When Al3Au2Ba3 (space group Cmcm, #63) is calculated with DFT-r2SCAN, the reflectance at 450 nm is 48 %, the reflectance at 550 nm is 43 %, the reflectance at 633 nm is 44 % and the reflectance at 650 nm is 45 %.
When AgGeSbO5 (space group C2/c, #15) is calculated with DFT-r2SCAN, the avg. on-site spring constant k of Ag is 73 N/m, the avg. on-site spring constant k of Ge is 547 N/m, the avg. on-site spring constant k of Sb is 567 N/m and the avg. on-site spring constant k of O is 253 N/m.
We ran DFT-r2SCAN on CdZn2(PO4)2 (space group P-1) and found that its dNN(P–O) is 1.53 Å, its dNN(Zn–O) is 1.99 Å and its dNN(Cd–O) is 2.18 Å.
We ran r2SCAN with spin–orbit coupling on AgHI (space group C2/m, #12) and found that its VB spin splitting is 0.00 meV, its valence-band spin-splitting strength αv is 0.00 eV Å, its spin splitting of the conduction band is 0.00 meV and its conduction-band spin-splitting coefficient α is 0.00 eV Å.